Ba4In2Se2S5 (P4/mbm) was studied in r2SCAN+rVV10, where its lattice vibrational entropy at 50 K equals 77 J/(mol K), its lattice vibrational entropy at 100 K equals 203 J/(mol K), its lattice vibrational entropy at 200 K equals 385 J/(mol K), its lattice vibrational entropy at 298 K equals 504 J/(mol K), its lattice vibrational entropy at 600 K equals 725 J/(mol K) and its lattice vibrational entropy at 1000 K equals 889 J/(mol K).

Zn<sub>7</sub>Ga<sub>24</sub>O<sub>4</sub>N<sub>26</sub> (Imm2, No. 44) was studied in r2SCAN, harmonic, where its edge wavenumber ratio ν<sub>high</sub>/ν<sub>low</sub> for the first gap in the r2SCAN lattice vibration spectrum (1 in the absence of a gap) equals 1.14, its ZPVE (r²SCAN) equals 73.9 meV atom⁻¹ and its S<sub>vib</sub>(298 K, r2SCAN) equals 1086 J/(mol K).